Ca1 Lu1 Si2 (Amm2)
functional: DFT (r2SCAN)
cell volume V: 172.0 Å³
number of formula units Z: 2

C3 N3 Nb8 (C222)
functional: PET-OMAD-S (machine-learned potential)
cell volume V: 336.3 Å³
number of formula units Z: 2

Ag2 Hg1 S2 Se2 Sn1 (Fmm2)
functional: HSE12s
cell volume V (32 atoms): 850.4 Å³

Al1 Ta1 (P-6m2)
functional: EAM (force field)
remark: doubtful: it relaxed to a cell whose proportions differ from the given one's by over 8%
cell volume V (2 atoms): 35.13 Å³

Hf1 O6 Pb2 Sn1 (P4/mmm)
functional: DFT (PBEsol)
cell volume V (10 atoms): 139.0 Å³

Cu1 Mo1 Ti1 V1 (F-43m)
functional: optB88-vdW
cell volume V: 229.2 Å³
number of atoms in the cell: 16
volume per atom: 14.32 Å³

C1 Cd1 Ti3 (Pm-3m)
functional: DFT-LDA
cell volume V (Z = 1): 71.42 Å³

S4 Ta1 Zr1 (P2/m)
functional: rev-vdW-DF2
cell volume V: 123.5 Å³
number of formula units Z: 1

barium hexaboride (Pm-3m)
functional: MACE-MPA-0 (machine-learned potential)
cell volume V (7 atoms): 76.80 Å³

Po4 Sr1 Te3 (Pm-3m)
functional: DFT (PBEsol)
cell volume V: 279.4 Å³
number of formula units Z: 1

cobalt(II) fluoride (P4₂/mnm)
functional: DFT (r2SCAN)
cell volume V: 69.11 Å³
number of formula units Z: 2
volume per atom: 11.52 Å³

B1 Sc2 (R-3m)
functional: DFT (r2SCAN)
cell volume V (hexagonal axes): 179.5 Å³
number of formula units Z: 3
volume per atom: 19.94 Å³

MoI2 (Cmce)
functional: MS2
cell volume V (Z = 24): 2735 Å³

rutile TiO2 (P42/mnm)
functional: DFT (PBE)
cell volume V: 64.01 Å³
number of formula units Z: 2
volume per atom: 10.67 Å³

Si1 Sn1 (P6₃/mmc)
functional: SevenNet-l3i5 (machine-learned potential)
cell volume V: 92.32 Å³
number of formula units Z: 2

As1 Ba3 Br3 (Pm-3m)
functional: optB88-vdW
cell volume V (7 atoms): 281.3 Å³
volume per atom: 40.18 Å³

Ge1 Pd2 Si3 Ti4 (Amm2)
functional: DFT-LDA
cell volume V: 288.6 Å³
number of formula units Z: 2

Pd1 V1 (Pnma)
functional: vdW-DF3-opt2
cell volume V: 222.8 Å³
number of atoms in the cell: 16

AuTlAsCl (P3m1)
functional: rev-vdW-DF2
cell volume V: 124.5 Å³
number of atoms in the cell: 4
volume per atom: 31.12 Å³

Cl6 O4 S3 (C2)
functional: r2SCAN+D4
cell volume V (26 atoms): 590.5 Å³
volume per atom: 22.71 Å³

In1 N2 Sc1 (I4₁/amd)
functional: DFT-LDA
cell volume V: 184.3 Å³
number of formula units Z: 4
volume per atom: 11.52 Å³

B2 C2 La1 Th1 (C2/m)
functional: DFT (r2SCAN)
cell volume V: 385.4 Å³
number of atoms in the cell: 24

Mn2ZnPo4 (Fd-3m)
functional: DFT (r2SCAN)
cell volume V (56 atoms): 1697 Å³
volume per atom: 30.31 Å³

Ba1 Mg3 O4 (Cmmm)
functional: DFT (PBEsol)
cell volume V (16 atoms): 199.0 Å³

Ca2 S1 Se1 (P4/mmm)
functional: DFT (r2SCAN)
cell volume V (4 atoms): 98.99 Å³
volume per atom: 24.75 Å³

As1 Cu1 K2 P1 Rb3 (R3m)
functional: GAM
cell volume V (hexagonal axes, Z = 3): 826.0 Å³

vacancy-ordered double perovskite cesium hexabromostannate
functional: SevenNet-0 (machine-learned potential)
cell volume V (36 atoms): 1410 Å³
volume per atom: 39.17 Å³

Pb2 Si3 Sn3 (P3m1)
functional: optPBE-vdW
cell volume V: 255.8 Å³
number of formula units Z: 1
volume per atom: 31.98 Å³

PdCd (Pm-3m)
functional: DFT (PBEsol)
cell volume V (2 atoms): 33.07 Å³
volume per atom: 16.53 Å³

Fe1 Mn2 Ni2 Pt1 (P3m1)
functional: SOGGA
cell volume V (Z = 1): 72.40 Å³
volume per atom: 12.07 Å³

Hf4AlP (I422)
functional: DFT (r2SCAN)
cell volume V (Z = 2): 225.0 Å³

Al2 As1 P1 (R3m)
functional: DFT (PBEsol)
cell volume V (hexagonal axes): 259.9 Å³
number of formula units Z: 3